First-principles data

Ge2OF2 in C2/m, #12, n-type carriers | HSE06 + spin-orbit coupling | Seebeck coefficient at 900 K and a carrier concentration of 1e+18 cm⁻³: -769 uV/K | Seebeck coefficient at 900 K and a carrier concentration of 1e+19 cm⁻³: -570 uV/K | Seebeck coefficient at 900 K and a carrier concentration of 1e+20 cm⁻³: -373 uV/K | Seebeck coefficient at 900 K and a carrier concentration of 1e+21 cm⁻³: -184 uV/K
Ge2S3 in Pnma, #62, positive charge carriers (holes) | HSE06 + spin-orbit coupling | Seebeck coefficient at 900 K and a carrier concentration of 1e+18 cm⁻³: 350 uV/K | Seebeck coefficient at 900 K and a carrier concentration of 1e+19 cm⁻³: 449 uV/K | Seebeck coefficient at 900 K and a carrier concentration of 1e+20 cm⁻³: 260 uV/K | Seebeck coefficient at 900 K and a carrier concentration of 1e+21 cm⁻³: 85 uV/K
AgScCr2O8·2H2O in P-1, #2, positive charge carriers (holes) | r2SCAN + spin-orbit coupling (remark: The undoped crystal's own electrons and holes change the coefficient by 10 μV/K or more up to 10¹⁸ per cm³ at 900 K, and the second set's often at heavier doping and lower temperature too. Those values hang on the gap, and on giving electrons and holes the same relaxation time. r2SCAN usually makes a gap too narrow. HSE06 gives these bands a gap of 2.81 eV; The holes are so heavy that they may hop rather than move in bands, which the calculation assumes) | Seebeck coefficient at 900 K and a carrier concentration of 1e+18 cm⁻³: 720 uV/K | Seebeck coefficient at 900 K and a carrier concentration of 1e+19 cm⁻³: 576 uV/K | Seebeck coefficient at 900 K and a carrier concentration of 1e+20 cm⁻³: 377 uV/K | Seebeck coefficient at 900 K and a carrier concentration of 1e+21 cm⁻³: 172 uV/K
SrNiTeO6 in P312, holes | r2SCAN+U + spin-orbit coupling (remark: The holes are so heavy that they may hop rather than move in bands, which the calculation assumes) | Seebeck coefficient at 900 K and a carrier concentration of 1e+18 cm⁻³: 864 uV/K | Seebeck coefficient at 900 K and a carrier concentration of 1e+19 cm⁻³: 666 uV/K | Seebeck coefficient at 900 K and a carrier concentration of 1e+20 cm⁻³: 468 uV/K | Seebeck coefficient at 900 K and a carrier concentration of 1e+21 cm⁻³: 271 uV/K
Ir2Se3 in R-3c, #167, positive charge carriers (holes) | HSE06 + spin-orbit coupling | Seebeck coefficient at 900 K and a carrier concentration of 1e+18 cm⁻³: 596 uV/K | Seebeck coefficient at 900 K and a carrier concentration of 1e+19 cm⁻³: 460 uV/K | Seebeck coefficient at 900 K and a carrier concentration of 1e+20 cm⁻³: 284 uV/K | Seebeck coefficient at 900 K and a carrier concentration of 1e+21 cm⁻³: 140 uV/K
K3Si(NO3)F6 in P63/mmc, #194, n-type carriers | r2SCAN + spin-orbit coupling (remark: The electrons are so heavy that they may hop rather than move in bands, which the calculation assumes) | Seebeck coefficient at 900 K and a carrier concentration of 1e+18 cm⁻³: -766 uV/K | Seebeck coefficient at 900 K and a carrier concentration of 1e+19 cm⁻³: -568 uV/K | Seebeck coefficient at 900 K and a carrier concentration of 1e+20 cm⁻³: -369 uV/K | Seebeck coefficient at 900 K and a carrier concentration of 1e+21 cm⁻³: -164 uV/K
KAsO2 in Pbcm, #57, positive charge carriers (holes) | r2SCAN + spin-orbit coupling (remark: The holes are so heavy that they may hop rather than move in bands, which the calculation assumes) | Seebeck coefficient at 900 K and a carrier concentration of 1e+18 cm⁻³: 865 uV/K | Seebeck coefficient at 900 K and a carrier concentration of 1e+19 cm⁻³: 666 uV/K | Seebeck coefficient at 900 K and a carrier concentration of 1e+20 cm⁻³: 468 uV/K | Seebeck coefficient at 900 K and a carrier concentration of 1e+21 cm⁻³: 268 uV/K
RbSmO2 in R-3m, #166, n-type carriers | HSE | Seebeck coefficient at 900 K and a carrier concentration of 1e+18 cm⁻³: -673 uV/K | Seebeck coefficient at 900 K and a carrier concentration of 1e+19 cm⁻³: -475 uV/K | Seebeck coefficient at 900 K and a carrier concentration of 1e+20 cm⁻³: -281 uV/K | Seebeck coefficient at 900 K and a carrier concentration of 1e+21 cm⁻³: -114 uV/K
chalcopyrite CuBSe2, n-type carriers | r2SCAN + spin-orbit coupling | Seebeck coefficient at 900 K and a carrier concentration of 1e+18 cm⁻³: -628 uV/K | Seebeck coefficient at 900 K and a carrier concentration of 1e+19 cm⁻³: -432 uV/K | Seebeck coefficient at 900 K and a carrier concentration of 1e+20 cm⁻³: -256 uV/K | Seebeck coefficient at 900 K and a carrier concentration of 1e+21 cm⁻³: -124 uV/K
wolframite-type MgWO4 in P2/c, holes | HSE06 + spin-orbit coupling | Seebeck coefficient at 900 K and a carrier concentration of 1e+18 cm⁻³: 867 uV/K | Seebeck coefficient at 900 K and a carrier concentration of 1e+19 cm⁻³: 669 uV/K | Seebeck coefficient at 900 K and a carrier concentration of 1e+20 cm⁻³: 470 uV/K | Seebeck coefficient at 900 K and a carrier concentration of 1e+21 cm⁻³: 273 uV/K
PbTi2O5 in Pmmn, electrons | HSE06 + spin-orbit coupling | Seebeck coefficient at 900 K and a carrier concentration of 1e+18 cm⁻³: -723 uV/K | Seebeck coefficient at 900 K and a carrier concentration of 1e+19 cm⁻³: -524 uV/K | Seebeck coefficient at 900 K and a carrier concentration of 1e+20 cm⁻³: -326 uV/K | Seebeck coefficient at 900 K and a carrier concentration of 1e+21 cm⁻³: -130 uV/K
Ba2MgAsP in Cmc21, #36, positive charge carriers (holes) | r2SCAN + spin-orbit coupling (remark: The undoped crystal's own electrons and holes change the coefficient by 10 μV/K or more up to 10¹⁸ per cm³ at 900 K, and the second set's often at heavier doping and lower temperature too. Those values hang on the gap, and on giving electrons and holes the same relaxation time. r2SCAN usually makes a gap too narrow. HSE06 gives these bands a gap of 1.37 eV) | Seebeck coefficient at 900 K and a carrier concentration of 1e+18 cm⁻³: 617 uV/K | Seebeck coefficient at 900 K and a carrier concentration of 1e+19 cm⁻³: 443 uV/K | Seebeck coefficient at 900 K and a carrier concentration of 1e+20 cm⁻³: 253 uV/K | Seebeck coefficient at 900 K and a carrier concentration of 1e+21 cm⁻³: 101 uV/K
Ag6TeO6 in R-3, #148, n-type carriers | HSE06 + spin-orbit coupling | Seebeck coefficient at 900 K and a carrier concentration of 1e+18 cm⁻³: -537 uV/K | Seebeck coefficient at 900 K and a carrier concentration of 1e+19 cm⁻³: -347 uV/K | Seebeck coefficient at 900 K and a carrier concentration of 1e+20 cm⁻³: -164 uV/K
C12H8O14Sr2 in P-1, holes | r2SCAN + spin-orbit coupling | Seebeck coefficient at 900 K and a carrier concentration of 1e+18 cm⁻³: 730 uV/K | Seebeck coefficient at 900 K and a carrier concentration of 1e+19 cm⁻³: 532 uV/K | Seebeck coefficient at 900 K and a carrier concentration of 1e+20 cm⁻³: 333 uV/K | Seebeck coefficient at 900 K and a carrier concentration of 1e+21 cm⁻³: 131 uV/K
GaGeSe in R-3m, #166, n-type carriers | r2SCAN + spin-orbit coupling (remark: The undoped crystal's own electrons and holes change the coefficient by 10 μV/K or more up to 10¹⁸ per cm³ at 900 K, and the second set's often at heavier doping and lower temperature too. Those values hang on the gap, and on giving electrons and holes the same relaxation time. r2SCAN usually makes a gap too narrow. HSE06 gives these bands a gap of 0.98 eV) | Seebeck coefficient at 900 K and a carrier concentration of 1e+18 cm⁻³: -358 uV/K | Seebeck coefficient at 900 K and a carrier concentration of 1e+19 cm⁻³: -239 uV/K | Seebeck coefficient at 900 K and a carrier concentration of 1e+20 cm⁻³: -168 uV/K
D024 ZrPt3 in P63/mmc, electrons | r2SCAN + spin-orbit coupling (remark: The undoped crystal's own electrons and holes change the coefficient by 10 μV/K or more up to 10²¹ per cm³ at 300 K, up to 10²¹ at 600 K and up to 10²¹ at 900 K, and the second set's often at heavier doping and lower temperature too. Those values, of which some even have their sign reversed, hang on the overlap, and on giving electrons and holes the same relaxation time. HSE06 gives these bands no gap) | Seebeck coefficient at 900 K and a carrier concentration of 1e+18 cm⁻³: 1 uV/K | Seebeck coefficient at 900 K and a carrier concentration of 1e+19 cm⁻³: 1 uV/K | Seebeck coefficient at 900 K and a carrier concentration of 1e+20 cm⁻³: 0 uV/K | Seebeck coefficient at 900 K and a carrier concentration of 1e+21 cm⁻³: -3 uV/K